| Compound | Space group | Theory | Result |
|---|---|---|---|
| F3HHg | P21/c | r2SCAN | mean Bader charge on mercury atoms 1.39 e; mean Bader charge on hydrogen atoms 0.74 e; mean Bader charge on fluorine atoms -0.71 e |
| C32H32ClN4O4Ru2 | I-4 | r²SCAN+rVV10 | mean Bader charge on nitrogen atoms -1.28 e; mean Bader charge on hydrogen atoms 0.09 e; mean Bader charge on ruthenium atoms 1.31 e; mean Bader charge on carbon atoms 0.15 e; mean Bader charge on oxygen atoms -1.16 e; mean Bader charge on chlorine atoms -0.65 e |
| Mg2Ag4In | P1 | r2SCAN | mean Bader charge on magnesium atoms 1.51 e; mean Bader charge on silver atoms -0.68 e; mean Bader charge on indium atoms -0.28 e |
| CaCo2Ga9 | P6/mmm | r2SCAN | mean Bader charge on calcium atoms 1.43 e; mean Bader charge on cobalt atoms -0.66 e; mean Bader charge on gallium atoms -0.01 e |
| C17H14AgClN2O5 | P21/m | r²SCAN+rVV10 | mean Bader charge on silver atoms 0.62 e; mean Bader charge on carbon atoms 0.16 e; mean Bader charge on oxygen atoms -1.08 e; mean Bader charge on nitrogen atoms -1.30 e; mean Bader charge on hydrogen atoms 0.10 e; mean Bader charge on chlorine atoms 3.28 e |
| Ca2Fe3Na5O24P6 | P1 | r²SCAN+U | mean Bader charge on sodium atoms 0.90 e; mean Bader charge on calcium atoms 1.65 e; mean Bader charge on iron atoms 2.02 e; mean Bader charge on phosphorus atoms 3.87 e; mean Bader charge on oxygen atoms -1.55 e |
| C11H16O3 | C2221 | r²SCAN+rVV10 | mean Bader charge on carbon atoms 0.29 e; mean Bader charge on hydrogen atoms 0.02 e; mean Bader charge on oxygen atoms -1.16 e |
| Sc4Co2NiGa | R-3m | r2SCAN | mean Bader charge on scandium atoms 1.46 e; mean Bader charge on cobalt atoms -1.34 e; mean Bader charge on nickel atoms -1.64 e; mean Bader charge on gallium atoms -1.51 e |
| Ga3Sc10Te3 | P-62m | r2SCAN | mean Bader charge on scandium atoms 1.24 e; mean Bader charge on gallium atoms -2.29 e; mean Bader charge on tellurium atoms -1.86 e |
| Na2Cu2Se3 | C2/m | r2SCAN | mean Bader charge on sodium atoms 0.86 e; mean Bader charge on copper atoms 0.42 e; mean Bader charge on selenium atoms -0.85 e |
| C12H16O2 | P21/c | r²SCAN+rVV10 | mean Bader charge on carbon atoms 0.17 e; mean Bader charge on hydrogen atoms 0.03 e; mean Bader charge on oxygen atoms -1.22 e |
| AgBaF6Mg | C2/m | r2SCAN | mean Bader charge on silver atoms 1.26 e; mean Bader charge on barium atoms 1.74 e; mean Bader charge on magnesium atoms 1.79 e; mean Bader charge on fluorine atoms -0.80 e |